DFT results

Task: estimate the PBEsol result for MgB2O4 in I4/m.
Answer: G_Hill 58.35 GPa, isotropic Young's modulus in the Voigt–Reuss–Hill (VRH) scheme 131.6 GPa, C11 139.2 GPa, C12 -42.64 GPa and C13 6.98 GPa